DFT results

According to GGA-PBEsol, SbInSe3 [R3c] has an elastic Debye temperature of 124.9 K.
According to PET-MAD-S 1.6 (machine-learned potential), ordered Mg₀.₅Cd₀.₅O [R3m] has an elastic Debye temperature of 340.7 K.
According to GGA-PBEsol, ScAsO3 [R3m] has an elastic Debye temperature of 388.5 K.
At the GGA-PBEsol level, InNbZn₂ [P4/mmm] shows an elastic Debye temperature of 387.1 K.
According to GGA-PBEsol, Ti3Ta2N4 [C2/m] (at 4 GPa) has an elastic Debye temperature of 590.1 K.
According to r²SCAN, CsIrS₂ [R3m] has an elastic Debye temperature of 283.0 K.